HSE06 predicts that NbRuSi [P-6m2] has a unit cell volume of 43.70 Å³, a number of formula units Z of 1 and a volume per atom of 14.57 Å³.

LDA gives 4H-Ge a unit cell volume (8 atoms) of 174.4 Å³.

GFN1-xTB (tight binding) predicts that GeSi4C5 [#160] has a unit cell volume (hexagonal axes) of 344.0 Å³, a number of formula units Z of 3 and a volume per atom of 11.47 Å³.

SOGGA gives Z phase (NbCrN) a unit cell volume of 64.83 Å³, a number of formula units Z of 2 and a volume per atom of 10.81 Å³.

PET-OMat-S (machine-learned potential) predicts that Ga2AlPAs2 [#156] has a unit cell volume (6 atoms) of 136.4 Å³.

PET-OMAD-S (machine-learned potential) predicts that Pb3ZrTi2O9 [Cmm2] (remark: doubtful: it relaxed to a cell whose proportions differ from the given one's by over 8%) has a unit cell volume (30 atoms) of 396.6 Å³.

rev-vdW-DF2 predicts that CoCl2 [#12] (remark: not the ground state) has a unit cell volume of 120.2 Å³, a number of atoms in the cell of 6 and a volume per atom of 20.03 Å³.

r2SCAN predicts that YLaAl2O6 [#14] has a unit cell volume of 264.8 Å³, a number of atoms in the cell of 20 and a volume per atom of 13.24 Å³.

MACE-MPA-0 (machine-learned potential) predicts that BaTiTe3 [#194] has a unit cell volume of 318.4 Å³ and a number of atoms in the cell of 10.

PBEsol predicts that La3YAl4O12 [Im-3m] has a unit cell volume (40 atoms) of 422.5 Å³ and a volume per atom of 10.56 Å³.

r2SCAN gives In6TaVO8 [#25] a unit cell volume of 308.0 Å³ and a number of atoms in the cell of 16.

r2SCAN predicts that W6RuPt [#200] has a unit cell volume of 124.6 Å³, a number of atoms in the cell of 8 and a volume per atom of 15.58 Å³.